At the r2SCAN meta-GGA level, MgBe<sub>3</sub>Se<sub>4</sub> [I-42m] shows a conventional cell volume of 308.2 Å³ and a number of atoms in the cell of 16.
According to r²SCAN+rVV10, KBaHgSbO<sub>6</sub> [F-43m] has a conventional cell volume of 562.0 Å³ and a number of formula units Z of 4.
At the HISS level, YCu2Zn3 [P6/mmm] shows a conventional cell volume of 96.69 Å³, a number of formula units Z of 1 and a volume per atom of 16.11 Å³.
At the r²SCAN+rVV10 level, OsW2Te4 [P-1] shows a conventional cell volume of 354.8 Å³, a number of formula units Z of 2 and a volume per atom of 25.34 Å³.